We ran r²SCAN on ordered TiGe$_{0.5}$Si$_{1.5}$ (space group Pmmn) (absolute temperature 600 K) and found that its median phonon group velocity (heat-carrying modes, κ$_{max}$ direction) is 2.5 km s⁻¹ and its median lifetime of heat-carrying phonons along the direction of highest thermal conductivity is 3.3 ps.

We ran r2SCAN+rVV10 on WO(P2O7) (space group C2/m) (at 300 K) and found that its median v$_{g}$ of heat-carrying phonons along the direction of lowest κ is 2.1 km s⁻¹ and its median lifetime of phonons carrying heat along the worst-conducting direction is 31 ps.

When O3-NaCoO2 (space group R-3m) (at 600 K) is calculated with r2SCAN+U, the median v$_{g}$ of heat-carrying phonons along the direction of lowest κ is 2.7 km s⁻¹ and the median lifetime of phonons carrying heat along the worst-conducting direction is 6.5 ps.

We ran r2SCAN+rVV10 on MnBiSe$_{2}$I (space group C2/m) (absolute temperature 300 K) and found that its median v$_{g}$ of heat-carrying phonons along the direction of lowest κ is 0.99 km s⁻¹ and its median lifetime of phonons carrying heat along the worst-conducting direction is 12 ps.